compound, space group, case, method, result
Au₆PdPt, P4/mmm, -, DFT-r2SCAN, interband part of Im ε(ω) at a photon energy of 0.5 eV 7.3; interband part of Im ε(ω) at a photon energy of 0.75 eV 6.5; interband part of Im ε(ω) at a photon energy of 1 eV 17; interband part of Im ε(ω) at a photon energy of 1.25 eV 21; interband part of Im ε(ω) at a photon energy of 1.5 eV 20; interband part of Im ε(ω) at a photon energy of 2 eV 13
GaMoO₆Sn, P4₂nm, temp. 600 K, r²SCAN+U, κph 6.9 W/m-K; isotope-pure lattice thermal conductivity (LTC) 6.9 W/m-K; lattice thermal conductivity κL for 100 nm grains 5.3 W/m-K; lattice contribution to the thermal diffusivity 2.0 mm²/s; isochoric heat capacity Cv 3.43 MJ/(m³ K); heat-capacity-weighted anharmonic linewidth-to-frequency ratio in percent 3.7